Computed values

At the r²SCAN level, AgRuF5 (space group C2/c) shows an energy above hull of 0.0 meV/atom, a cohesive energy of 3.72 eV/atom and a density of 4.49 g/cm³.
According to r²SCAN, Sr3PuRe2N8 (space group P-3m1) has an energy above hull of 0.0 meV/atom, a cohesive energy of 5.40 eV/atom, a density of 7.13 g/cm³ and a formation energy with spin-orbit coupling of -0.979 eV/atom.
According to r2SCAN+rVV10, La3ZnAlSe7 (space group P63) has an energy above hull of 1 meV/atom, a cohesive energy of 4.92 eV/atom and a density of 5.67 g/cm³.
At the r2SCAN+U+rVV10 level, TlMnNpBr6 (space group P-31c) shows an energy above hull of 75 meV/atom, a density of 5.17 g/cm³ and a formation energy with spin-orbit coupling of -1.355 eV/atom.
According to r2SCAN+rVV10, KH2SeI (space group Pmma) has an energy above hull of 42 meV/atom, a cohesive energy of 2.59 eV/atom, a density of 2.68 g/cm³ and a formation energy with spin-orbit coupling of -0.636 eV/atom.
At the r²SCAN level, BaIn2(P2O7)2 (space group C2/c) shows an energy above hull of 0.0 meV/atom, a cohesive energy of 5.35 eV/atom and a density of 4.21 g/cm³.
At the r2SCAN+rVV10 level, Cs2NaAlBr6 (space group P-3m1) shows an energy above hull of 26 meV/atom, a cohesive energy of 3.26 eV/atom and a density of 4.06 g/cm³.
According to r²SCAN, Ag5ClF4 (space group I4/m) has an energy above hull of 7 meV/atom, a cohesive energy of 2.97 eV/atom and a density of 6.79 g/cm³.
At the r2SCAN+U level, TlFe(AsO4)2 (space group I-4m2) shows an energy above hull of 91 meV/atom, a density of 6.25 g/cm³ and a formation energy with spin-orbit coupling of -1.279 eV/atom.
At the r2SCAN+rVV10 level, Ca5MnSe6 (space group C2/m) shows an energy above hull of 33 meV/atom, a cohesive energy of 4.63 eV/atom and a density of 4.07 g/cm³.
According to r2SCAN+U, NiTi3V2(PO4)6 (space group R3) has an energy above hull of 28 meV/atom and a density of 3.32 g/cm³.
According to r²SCAN, BaBi2Al2O7 (space group R32) has an energy above hull of 45 meV/atom, a cohesive energy of 5.24 eV/atom, a density of 5.63 g/cm³ and a formation energy with spin-orbit coupling of -2.371 eV/atom.